DFT results

Sr2As2O2Te2Se [C2/m] was studied in HSE (remark: doubtful: it includes the strain energy of another functional's geometry), where its mixing energy relative to Sr2As2O2Te3 and Sr2As2O2Se3 in the C2/m structure equals -5.100 meV/atom. Within PBE0, Ba on Hf's site next to Sc on Hf's site in monoclinic HfO2 [P21/c] (remark: the host may rearrange around Ba_Hf–Sc_Hf(-1); the host may rearrange around Ba_Hf(0)) is found to have an E_bind (positive if bound) for (Ba_Hf-Sc_Hf) (q = -1) from Ba_Hf (q = 0) + Sc_Hf (q = -1) of 0.87 eV.